{"compound": "wurtzite gallium nitride", "space_group": "No. 186", "system": "C_Ga–Li_Ga pair", "method": "r²SCAN", "remark": "the host may rearrange around C_Ga–Li_Ga(+2)", "E(2+/1+) - E_VBM [eV]": -0.37}